Simulation summary

compound  space group  functional  result
Cs$_3$K$_3$Pd$_2$Pt  P$\bar{6}$2m, hexagonal  DFT-PBE  volume of the conventional unit cell (9 atoms) 358.3 Å³
FeNiB  Fmmm  MACE-MPA-0 (machine-learned potential)  volume of the conventional unit cell 214.0 Å³; number of formula units Z 8
calcium indium sulfide  P$\bar{3}$m1, trigonal  DFT-HSE06  volume of the conventional unit cell (7 atoms) 188.3 Å³
AgAu$_3$Zn$_8$  Fmmm, orthorhombic  DFT-r2SCAN  volume of the conventional unit cell (48 atoms) 796.3 Å³
lithium cyanide  Pnma, orthorhombic  DFT-r2SCAN  volume of the conventional unit cell (Z = 4) 209.3 Å³; volume per atom 17.44 Å³
BaGaSb  P3m1, trigonal  r²SCAN+rVV10  volume of the conventional unit cell 95.34 Å³; number of atoms in the cell 3
Zr$_2$SiGeO$_8$  I$\bar{4}$m2, tetragonal  BLYP  volume of the conventional unit cell 289.6 Å³; number of formula units Z 2
ScLaPt$_2$Al$_2$  P$\bar{3}$m1, trigonal  r²SCAN+SOC  volume of the conventional unit cell 121.2 Å³; number of atoms in the cell 6
Zr$_5$Pb$_3$  P6$_3$/mcm, hexagonal  DFT-PBEsol  volume of the conventional unit cell 367.0 Å³; number of atoms in the cell 16; volume per atom 22.94 Å³
Ni$_2$ZnGe  Fm$\bar{3}$m, cubic  DFT-PBEsol  volume of the conventional unit cell (Z = 4) 188.0 Å³
LiCo4As12  Im-3  DFT-r2SCAN  volume of the conventional unit cell (34 atoms) 560.7 Å³
Zr$_3$Ta  Cmcm, orthorhombic  DFT-r2SCAN  volume of the conventional unit cell (Z = 4) 349.8 Å³
Mg$_7$Fe$_2$O$_9$  C2, monoclinic  r²SCAN+U  volume of the conventional unit cell 343.1 Å³; number of formula units Z 2; volume per atom 9.530 Å³
AgMgGaTe$_3$  Cc, monoclinic  DFT-HSE06  volume of the conventional unit cell (Z = 4) 765.4 Å³
TaNbP2O10  Pm  DFT-PBE  volume of the conventional unit cell 190.6 Å³; number of formula units Z 1; volume per atom 13.61 Å³
TmZrGe$_4$  Amm2, orthorhombic  DFT-r2SCAN  volume of the conventional unit cell 231.4 Å³; number of formula units Z 2
Nb15In  Pm-3m  DFT-r2SCAN  volume of the conventional unit cell 292.0 Å³; number of atoms in the cell 16; volume per atom 18.25 Å³
MoWN  Pmmn, orthorhombic  DFT-PBEsol  volume of the conventional unit cell 71.01 Å³; number of atoms in the cell 6
Pt6Ge5  P21/m  DFT-r2SCAN  volume of the conventional unit cell (22 atoms) 364.5 Å³; volume per atom 16.57 Å³
Bi$_4$Sb$_4$S$_6$Te$_5$Se  Pm, monoclinic  PBE+D3  volume of the conventional unit cell 578.9 Å³; number of formula units Z 1
Ga5Al2P3Sb4  R3m  DFT-PBEsol  volume of the conventional unit cell (hexagonal axes) 1048 Å³; number of formula units Z 3
Cd$_3$ZnSTe$_3$  R3m, rhombohedral  DFT (LDA)  volume of the conventional unit cell (hexagonal axes) 709.4 Å³; number of formula units Z 3
niobium phosphide  I4$_1$md, tetragonal  DFT-PBEsol  volume of the conventional unit cell 124.3 Å³; number of atoms in the cell 8
Cu3SbS4  I-43m  DFT-PBEsol  volume of the conventional unit cell (16 atoms) 266.3 Å³
MgCdF4  Cmmm  PET-MAD-S 1.6 (machine-learned potential)  volume of the conventional unit cell 156.4 Å³; number of atoms in the cell 12; volume per atom 13.04 Å³
AlAsO4  I-4  DFT-PBE  volume of the conventional unit cell 199.2 Å³; number of formula units Z 2; volume per atom 16.60 Å³
In$_4$GaYN$_6$  P3, trigonal  AM05  volume of the conventional unit cell 183.9 Å³; number of atoms in the cell 12
Mg$_6$PtAg$_2$  P$\bar{3}$m1, trigonal  DFT-PBEsol  volume of the conventional unit cell 165.4 Å³; number of atoms in the cell 9
Ge$_3$Si  I$\bar{4}$2d, tetragonal  DFT-PBEsol  volume of the conventional unit cell 352.2 Å³; number of atoms in the cell 16
Sc$_7$Al$_3$  Immm, orthorhombic  DFT-r2SCAN  volume of the conventional unit cell (Z = 2) 431.8 Å³
SrCeN2  R-3m  DFT-HSE06  volume of the conventional unit cell (hexagonal axes, Z = 3) 201.7 Å³; volume per atom 16.81 Å³
Ba$_6$ScPbO$_2$  Fm$\bar{3}$m, cubic  LAK  volume of the conventional unit cell 1428 Å³; number of formula units Z 4